[r²SCAN] La2Pd4InSb3 in P-4m2: In quadrupolar coupling magnitude = 216 MHz, In NQR frequency ν_NQR (highest line) = 36.0 MHz
[r²SCAN] AgPdIrF6 in P42nm: F 2p orbital occupancy per atom = 5.6, centre of gravity of the occupied F 2p states with respect to the top of the valence band = -5.43 eV
[SCAN+rVV10] SnGaSiN3 in Cc: median photon energy of the optical transitions = 5.774 eV
[r²SCAN] ordered ScHf0.5Ti0.5RuCo in P4mm: total magnetic moment per atom = 0.10 Bohr magnetons per atom
[r²SCAN] Li14Cr2N8H in P-3: total magnetic moment per atom = 0.04 Bohr magnetons per atom
[r²SCAN] Co3ZnAl4 in P4/mmm (remark: metallic, and in good metals electrons carry most of the heat): B/G = 1.60, speed of longitudinal sound waves = 6.75 km s⁻¹, transverse acoustic velocity = 3.94 km s⁻¹, average speed of sound = 4.37 km s⁻¹, Debye temperature (ΘD) = 565 K, lower limit of lattice thermal conductivity = 1.5 W/m·K
[r2SCAN+rVV10] glassy In0.92Hf0.08O1.54 (remark: a learned potential made the glass): Cahill-Pohl minimum thermal conductivity at 300 K = 0.88 W/m·K, Cahill minimum lattice thermal conductivity κ_min at high temperature = 0.98 W/m·K, vL = 4.97 km s⁻¹, transverse sound velocity vt = 2.44 km s⁻¹
[r²SCAN] TiPtAu in P4/nmm: interband part of Im ε(ω) at a photon energy of 0.5 eV = 11, interband part of Im ε(ω) at a photon energy of 0.75 eV = 6.7, interband part of Im ε(ω) at a photon energy of 1 eV = 10, interband part of Im ε(ω) at a photon energy of 1.25 eV = 13, interband part of Im ε(ω) at a photon energy of 1.5 eV = 17, interband part of Im ε(ω) at a photon energy of 2 eV = 23